Computed values

Calculations on Bi₁₂Pd₄Sr in Im-3, no. 204 with r2SCAN+rVV10 yield a Pd–Bi nearest-neighbor distance of 2.78 Å and a Sr–Bi nearest-neighbor distance of 3.71 Å.
With r2SCAN+U+rVV10, we obtain for KAgFe2Br8 in P-3 a Fe–Br nearest-neighbor distance of 2.35 Å, an Ag–Br nearest-neighbor distance of 2.81 Å and a K–Br nearest-neighbor distance of 3.79 Å.
With r2SCAN meta-GGA, we obtain for GaEuTeO₆ in P312, no. 149 a Te–O nearest-neighbor distance of 1.93 Å, a Ga–O nearest-neighbor distance of 1.98 Å and a Eu–O nearest-neighbor distance of 2.36 Å.
With r2SCAN+U, we obtain for CrSrF₆ in C2/m, no. 12 a Cr–F nearest-neighbor distance of 1.81 Å and a Sr–F nearest-neighbor distance of 2.62 Å.
With r2SCAN meta-GGA, we obtain for PuUY₂O₈ in Pmmm, no. 47 a U–O nearest-neighbor distance of 2.17 Å, a Pu–O nearest-neighbor distance of 2.30 Å and an Y–O nearest-neighbor distance of 2.31 Å.
Calculations on AgCuSbO4 in Imma with r2SCAN meta-GGA yield a Cu–O nearest-neighbor distance of 1.99 Å, a Sb–O nearest-neighbor distance of 2.01 Å and an Ag–O nearest-neighbor distance of 2.24 Å.
Calculations on Cr₃RbO₅ in C2/m, no. 12 with r2SCAN+U yield a Cr–O nearest-neighbor distance of 1.93 Å and a Rb–O nearest-neighbor distance of 2.78 Å.
Calculations on UCuTlTe₄ in P2₁/m, no. 11 with r2SCAN+rVV10 yield a Cu–Te nearest-neighbor distance of 2.53 Å, a U–Te nearest-neighbor distance of 2.99 Å and a Tl–Te nearest-neighbor distance of 3.39 Å.